First-principles data

CuCm2O4 (I4/mmm, #139) was studied in r2SCAN meta-GGA, where its energy above hull (E_hull) equals 0.0 meV atom⁻¹, its atomisation energy per atom equals 5.99 eV per atom, its electronic DOS g(EF) equals 0.19 per eV per atom, its γ_bare equals 0.53 ×10⁻⁴ k_B/K per atom, its D_calc equals 11.08 g/cm³ and its total magnetic moment equals 0.00 μB per formula unit.
Sc2VC2 (C2/c) was studied in PBEsol+DMFT, where its Sommerfeld parameter γ equals 6.570 mJ/(mol K²).
Within r2SCAN meta-GGA, In5Bi (Cmmm, #65) is found to have an atomisation energy per atom of 2.35 eV per atom, an electronic DOS g(EF) of 0.43 per eV per atom, a γ_bare of 6.06 mJ/(mol K²), a D_calc of 7.81 g/cm³ and a formation energy with SOC of 0.030 eV per atom.
Within r2SCAN meta-GGA, PtO (P42/mmc, #131) is found to have a lowest optical-branch frequency at the BZ center (negative for an imaginary mode) of 135.9 cm^-1, an isotropically averaged linear thermal expansion coefficient (TEC) at 300 K of 4.626 ppm/°C, a linear thermal expansion coefficient perpendicular to the c axis at 300 K of 3.650 ppm/°C, a linear thermal expansion coefficient parallel to the c axis at 300 K of 6.577 ppm/°C, a thermodynamic Grüneisen parameter γth at 300 K of 1.179 and a heat capacity at constant pressure (300 K) of 37.96 J/(mol K).
MnFe3PtNi (Pmm2) (at 7.5 GPa) was studied in PBEsol+DMFT, where its Sommerfeld parameter γ equals 82.68 mJ/(mol K²).
Within a learned potential, harmonic, on a structure that the potential relaxed and DFT didn't, Si2OS3 (P-31m, #162) is found to have a MLIP ratio of the top to the bottom of the first phonon gap (1 if gapless) of 1.1, a ZPE (MLIP) of 68.9 meV atom⁻¹ and a vibrational entropy at 298 K by a learned potential of 127.8 J/(mol K).
SrPdWO6 (P312, #149) was studied in r2SCAN meta-GGA, where its vib. entropy (50 K) equals 18.0 J/(mol K), its vib. entropy (100 K) equals 54.0 J/(mol K), its vib. entropy (200 K) equals 125.1 J/(mol K), its vib. entropy (298 K) equals 186.3 J/(mol K), its vib. entropy (600 K) equals 319.5 J/(mol K) and its vib. entropy (1000 K) equals 428.4 J/(mol K).
TaNiS5 (Cmcm, #63) was studied in r²SCAN+rVV10, where its isochoric molar heat capacity at 50 K equals 25.2 J/(mol K), its isochoric molar heat capacity at 100 K equals 75.6 J/(mol K), its isochoric molar heat capacity at 200 K equals 135.1 J/(mol K), its isochoric molar heat capacity at 298 K equals 154.7 J/(mol K), its isochoric molar heat capacity at 600 K equals 169.4 J/(mol K) and its isochoric molar heat capacity at 1000 K equals 172.9 J/(mol K).
Within r²SCAN+U+rVV10, Cs2LiNiBr6 (P-3m1) is found to have an energy above hull (E_hull) of 50 meV atom⁻¹, an electronic DOS g(EF) of 0.28 per eV per atom, a γ_bare of 6.7 mJ/(mol K²) and a D_calc of 4.54 g/cm³.
AuGaSn3 (C2/c, #15) was studied in r2SCAN meta-GGA, where its energy above hull (E_hull) equals 123 meV atom⁻¹, its atomisation energy per atom equals 3.18 eV per atom, its electronic DOS g(EF) equals 0.42 per eV per atom, its γ_bare equals 4.95 mJ/(mol K²), its D_calc equals 8.59 g/cm³ and its formation energy with SOC equals 0.019 eV per atom.
Within PET-OMAD-S (machine-learned potential), HfPdGe (Pnma, #62) is found to have an isotropically averaged linear thermal expansion coefficient (TEC) at 300 K of 10.34 ppm/°C, a thermodynamic Grüneisen parameter γth at 300 K of 1.996, a heat capacity at constant pressure (300 K) of 72.54 J/(mol K) and a S at 298.15 K of 105.96 J/(mol K).
Hf6CN5 (C2/m, #12) was studied in r2SCAN meta-GGA, where its energy above hull (E_hull) equals 11 meV atom⁻¹, its atomisation energy per atom equals 7.60 eV per atom, its electronic DOS g(EF) equals 0.25 per eV per atom, its γ_bare equals 7.1 mJ/(mol K²), its D_calc equals 13.58 g/cm³ and its formation energy with SOC equals -1.785 eV per atom.
Within PBEsol+DMFT, Ca2CoPdZn (Imm2) (on the lattice of Ca2IrPdZn) is found to have a Sommerfeld parameter γ of 12.620 mJ/(mol K²).
Within r2SCAN meta-GGA, Ba2Cu3AuAs4 (P-4m2, #115) is found to have an energy above hull (E_hull) of 54 meV atom⁻¹, an atomisation energy per atom of 3.66 eV per atom, an electronic DOS g(EF) of 0.39 per eV per atom, a γ_bare of 9.1 mJ/(mol K²), a D_calc of 7.71 g/cm³ and a formation energy with SOC of -0.600 eV per atom.
Within PBEsol+DMFT, Hf3VC4 (I4/mmm) is found to have a Sommerfeld parameter γ of 7.744 mJ/(mol K²).
Within r2SCAN meta-GGA, Y3Ir2Al9 (Immm, #71) is found to have an energy above hull (E_hull) of 98 meV atom⁻¹, an atomisation energy per atom of 4.93 eV per atom, an electronic DOS g(EF) of 0.24 per eV per atom, a γ_bare of 7.8 mJ/(mol K²), a D_calc of 5.84 g/cm³ and a formation energy with SOC of -0.716 eV per atom.
Within r2SCAN meta-GGA, Nb3Fe8Ni (R3m) is found to have an energy above hull (E_hull) of 75 meV atom⁻¹, an atomisation energy per atom of 5.09 eV per atom, an electronic DOS g(EF) of 0.96 per eV per atom, a γ_bare of 27.1 mJ/(mol K²) and a D_calc of 8.30 g/cm³.
Within r2SCAN meta-GGA, YRu2CP (Cmcm, #63) is found to have an energy above hull (E_hull) of 0.0 meV atom⁻¹, an atomisation energy per atom of 6.33 eV per atom, an electronic DOS g(EF) of 0.31 per eV per atom, a γ_bare of 3.60 mJ/(mol K²) and a D_calc of 7.62 g/cm³.
Within PBEsol+DMFT, D019 WCo3 (biaxially strained by +3% in the (10-10) plane, cell otherwise fixed) is found to have a Sommerfeld parameter γ of 22.076 mJ/(mol K²).
Ba2OsH6 (Fm-3m) was studied in r2SCAN meta-GGA, where its isochoric molar heat capacity at 50 K equals 43.2 J/(mol K), its isochoric molar heat capacity at 100 K equals 64.8 J/(mol K), its isochoric molar heat capacity at 200 K equals 89.1 J/(mol K), its isochoric molar heat capacity at 298 K equals 115.2 J/(mol K), its isochoric molar heat capacity at 600 K equals 167.4 J/(mol K) and its isochoric molar heat capacity at 1000 K equals 197.1 J/(mol K).
Within r²SCAN+rVV10, amorphous TaAlOx (Ta:Al = 85:15) (remark: a learned potential made the glass) is found to have a S_vib at T = 300 K of 2.37 k_B per atom and a ZPVE of 74.1 meV atom⁻¹.
Cr3Al2Ge4 (Fdd2, #43) was studied in r²SCAN, harmonic, at constant volume, where its CV(298 K) from r2SCAN harmonic phonons equals 206.1 J/(mol K).
Within r2SCAN meta-GGA, Rh6Zn5Sb (Immm, #71) is found to have an energy above hull (E_hull) of 0.0 meV atom⁻¹, an atomisation energy per atom of 4.05 eV per atom, an electronic DOS g(EF) of 0.30 per eV per atom, a γ_bare of 8.5 mJ/(mol K²), a D_calc of 10.66 g/cm³ and a formation energy with SOC of -0.502 eV per atom.
Within r²SCAN+rVV10, GaSiTe4 (I-4, #82) is found to have an energy above hull (E_hull) of 85 meV atom⁻¹, an atomisation energy per atom of 3.10 eV per atom, an electronic DOS g(EF) of 0.96 per eV per atom, a γ_bare of 13.56 mJ/(mol K²), a D_calc of 5.37 g/cm³ and a formation energy with SOC of -0.129 eV per atom.